First-principles data

Calculations on Ag2MnTeO6 (space group #146) with r2SCAN+U+rVV10 yield a magnetic moment of 3.0 μB/formula unit.

With DFT (r2SCAN), we obtain for Rh4Ga3Sn (space group P4/mmm) a magnetic moment of 0.00 μB/formula unit.

With DFT (PBE), we obtain for SiO2 (space group #190) a magnetic moment of 0.00 μB/formula unit.

Calculations on PbAl2Te4 (space group #97) with DFT (r2SCAN) yield a magnetic moment of 0.00 μB/formula unit.